DFT results

Al<sub>2</sub>WO<sub>6</sub> (space group P321) / r2SCAN+U / magnetic moment: 0.00 μB/formula unit
NiCu<sub>3</sub> (space group Cmmm) / r2SCAN meta-GGA (remark: the magnetic order is undecided) / magnetic moment: 0.33 μB/formula unit